DFT results

Crystal & Symmetry & Functional & Result \\
\hline
PuAuTlTe$_3$ & Cmcm, orthorhombic & r2SCAN+rVV10 & energy above hull 9 meV/atom; cohesive energy 3.61 eV/atom; density 9.27 g/cm³ \\
ZrNbV2Ge2 & P4mm & PBEsol+DMFT & largest lasting moment of a d shell in the paramagnet 0.180 μB; largest instantaneous moment of a d shell 1.836 μB; mass enhancement of the quasiparticles 1.178 \\
Nb$_2$O$_5$(111) covered by Cu(111) & - & r2SCAN+rVV10 & spacing 1.64 Å \\
InAu$_2$LaGe & P4/nmm, tetragonal & r2SCAN & electrons per atom (filled shells, La 5d) 2.1; band centre from the Fermi level (filled shells, La 5d) -2.45 eV; electrons per atom (filled shells, La 4f) 0.2; band centre from the Fermi level (filled shells, La 4f) -1.90 eV; electrons per atom (filled shells, Au 5d) 9.6; band centre from the Fermi level (filled shells, Au 5d) -5.10 eV \\